triclinic nickel metavanadate by r2SCAN+U+rVV10 -> incompressibility 114 GPa